Within PBEsol + spin-orbit coupling, ThCoGa (space group P-62m) is found to have a superconducting gap Δ of 0.026 meV, a London penetration depth λ_L of 78 nm, a coherence length ξ of 1800 nm, a renormalized Sommerfeld coefficient γ_0(1 + λ_ep) of 6.4 mJ/(K² mol of formula units), an electronic density of states N(E_F) for both spin directions of 0.66 per eV per atom and an unscreened plasma frequency of 3.0 eV.
Within PBEsol + spin-orbit coupling, TaIrGa (space group P6̄2m) is found to have a superconducting gap Δ of 0.11 meV, a relative variation of the superconducting energy gap Δ of 85 %, a London penetration depth λ_L of 75 nm, a coherence length ξ of 510 nm, a renormalized Sommerfeld coefficient γ_0(1 + λ_ep) of 3.9 mJ/(K² mol of formula units) and an electronic density of states N(E_F) for both spin directions of 0.38 per eV per atom.
SrAu2Si2 (space group I4/mmm) was studied in r²SCAN, where its superconducting gap Δ equals 0.099 meV, its London penetration depth λ_L equals 42 nm, its coherence length ξ equals 1300 nm, its renormalized Sommerfeld coefficient γ_0(1 + λ_ep) equals 5.2 mJ/(K² mol of formula units), its electronic density of states N(E_F) for both spin directions equals 0.30 per eV per atom and its unscreened plasma frequency equals 5.7 eV.
Within r²SCAN, Zr₃NiO (space group Cmcm) is found to have a superconducting gap Δ of 0.44 meV, a relative variation of the superconducting energy gap Δ of 60 %, a London penetration depth λ_L of 77 nm, a coherence length ξ of 95 nm, a renormalized Sommerfeld coefficient γ_0(1 + λ_ep) of 12 mJ/(K² mol of formula units) and an electronic density of states N(E_F) for both spin directions of 0.62 per eV per atom.
Zr2Cu (space group I4/mmm) was studied in r²SCAN, where its superconducting gap Δ equals 0.089 meV, its London penetration depth λ_L equals 63 nm, its coherence length ξ equals 730 nm, its renormalized Sommerfeld coefficient γ_0(1 + λ_ep) equals 5.4 mJ/(K² mol of formula units), its electronic density of states N(E_F) for both spin directions equals 0.51 per eV per atom and its unscreened plasma frequency equals 3.8 eV.